Simulation summary

r²SCAN gives CoAlSi [P4mm] a unit-cell volume (Z = 1) of 40.08 Å³.
PBEsol predicts that cubic TiTe [F$\bar{4}$3m, no. 216] has a unit-cell volume of 247.8 Å³ and a number of atoms in the cell of 8.
PET-OMAD-S (machine-learned potential) predicts that TlGaPAs [R3m] has a unit-cell volume (hexagonal axes) of 298.8 Å³ and a number of atoms in the cell of 12.
HSE06 gives BaTaO3 [Pm-3m] a unit-cell volume (Z = 1) of 67.99 Å³.